Simulation summary

GePb7Sn8 (No. 81); MACE-MPA-0 (machine-learned potential); unit cell volume (Z = 1) 605.9 Å³
Pb3Sc5 (No. 193); r2SCAN+D3; unit cell volume (Z = 2) 380.5 Å³
Sc2GaAl (Cmmm); MACE-MPA-0 (machine-learned potential); unit cell volume 153.2 Å³; number of formula units Z 2
Cd6Nb6O19Se2 (No. 122); DFT (r2SCAN); unit cell volume 1837 Å³; number of formula units Z 4
Al10LaMg2 (No. 69); DFT (r2SCAN); unit cell volume 973.4 Å³; number of formula units Z 4
Cu3S2Se (No. 187); DFT (PBE); unit cell volume (Z = 2) 221.5 Å³
K2TeCl4 (I4/mmm); DFT (PBEsol); unit cell volume (Z = 2) 428.5 Å³
AuNi2Sn (No. 225); DFT (r2SCAN); unit cell volume (Z = 4) 230.9 Å³
β-Cl3CrRb; DFT (r2SCAN) (remark: not the ground state); unit cell volume (20 atoms) 541.1 Å³
Br6Cs2GaNp (No. 12); r2SCAN+U; unit cell volume (Z = 2) 803.8 Å³
Al2InN5Sc2 (No. 12); DFT (PBEsol); unit cell volume 207.1 Å³; number of formula units Z 2
YRhH (P4/mmm); DFT (r2SCAN); unit cell volume (3 atoms) 43.35 Å³
AlRu4Ta3 (No. 123); DFT (PBEsol); unit cell volume (Z = 1) 119.6 Å³
As2O6Pb (No. 162); r2SCAN+rVV10; unit cell volume 113.2 Å³; number of atoms in the cell 9
C5FeO5 (No. 15); r2SCAN+D3(BJ); unit cell volume (44 atoms) 661.8 Å³
Ga4Sb2SeSn (No. 121); r2SCAN+rVV10; unit cell volume (Z = 2) 439.5 Å³
Al4As3P (No. 215); GFN1-xTB (tight binding); unit cell volume 172.3 Å³; number of formula units Z 1; volume per atom 21.53 Å³
AsCV2 (No. 194); r2SCAN0; unit cell volume (8 atoms) 91.12 Å³
hexagonal La2O3; HSE06+D3; unit cell volume 78.95 Å³; number of formula units Z 1
C5Nb4Ta (No. 166); PET-OMAD-S (machine-learned potential); unit cell volume (hexagonal axes) 330.5 Å³; number of formula units Z 3
SSe2Te2Zn5 (No. 160); SevenNet-0 (machine-learned potential); unit cell volume (hexagonal axes) 755.7 Å³; number of atoms in the cell 30
HgO2Zn (No. 122); DFT (r2SCAN); unit cell volume 232.0 Å³; number of atoms in the cell 16
AgSnP (R3m); SOGGA; unit cell volume (hexagonal axes) 234.1 Å³; number of formula units Z 3
CaFeSi2O6 (C2/c); vdW-DF3-opt2; unit cell volume (40 atoms) 444.4 Å³; volume per atom 11.11 Å³